Simulation summary

crystal  space group  functional  Ni 3d partial density of states at the Fermi level per eV per Ni atom  Zn 3d partial density of states at the Fermi level per eV per Zn atom
MgNiZn4  Pmma  DFT (r2SCAN)  0.55  0.007